Calculated properties

We ran DFT-PBEsol on BeZn₂S₂Se in P3m1 and found that its lowest zone-center optical phonon frequency (negative if imaginary) is 55.04 cm⁻¹, its relative permittivity ε_r (electronic contribution, averaged over directions) is 6.240 and its zero-frequency electronic refractive index (directional average) is 2.498.